First-principles data

HfZr12Zn3 (P4/mmm) by r2SCAN → energy above the convex hull 53 meV atom⁻¹, atomisation energy per atom 5.02 eV/atom, total density of states (TDOS) at EF 0.90 per eV per atom, band value of the electronic specific heat coefficient 33.8 mJ/(mol K²), density 7.19 g cm⁻³, formation energy with SOC -0.075 eV/atom
Sc3Ge2S (Immm) by r2SCAN → energy above the convex hull 81 meV atom⁻¹, atomisation energy per atom 5.05 eV/atom, total density of states (TDOS) at EF 0.42 per eV per atom, band value of the electronic specific heat coefficient 5.94 mJ/(mol K²), density 4.35 g cm⁻³
Fe5Al3B2 (P4/mbm) by r2SCAN → energy above the convex hull 114 meV atom⁻¹, atomisation energy per atom 4.81 eV/atom, total density of states (TDOS) at EF 0.43 per eV per atom, band value of the electronic specific heat coefficient 10.2 mJ/(mol K²), density 5.90 g cm⁻³
Sc2Ir5SiB2 (P4/mbm) by r2SCAN → energy above the convex hull 0.0 meV atom⁻¹, atomisation energy per atom 7.00 eV/atom, total density of states (TDOS) at EF 0.24 per eV per atom, band value of the electronic specific heat coefficient 5.6 mJ/(mol K²), density 13.94 g cm⁻³, formation energy with SOC -0.902 eV/atom
Mg3Cr3O8 (R-3m) by r2SCAN+U → energy above the convex hull 19 meV atom⁻¹, total density of states (TDOS) at EF 0.12 per eV per atom, band value of the electronic specific heat coefficient 4.1 mJ/(mol K²), density 4.09 g cm⁻³
NaCoVSe3 (P21/m) by r2SCAN → energy above the convex hull 24 meV atom⁻¹, atomisation energy per atom 3.85 eV/atom, total density of states (TDOS) at EF 0.27 per eV per atom, band value of the electronic specific heat coefficient 3.84 mJ/(mol K²), density 5.02 g cm⁻³
Fe6RhPt (P4/mmm) by r2SCAN → energy above the convex hull 19 meV atom⁻¹, atomisation energy per atom 5.06 eV/atom, total density of states (TDOS) at EF 0.47 per eV per atom, band value of the electronic specific heat coefficient 8.80 mJ/(mol K²), density 10.26 g cm⁻³, formation energy with SOC -0.166 eV/atom
Sc2Ti2BiSb (I4mm) by r2SCAN → energy above the convex hull 47 meV atom⁻¹, atomisation energy per atom 4.37 eV/atom, total density of states (TDOS) at EF 0.64 per eV per atom, band value of the electronic specific heat coefficient 9.00 mJ/(mol K²), density 6.51 g cm⁻³, formation energy with SOC -0.644 eV/atom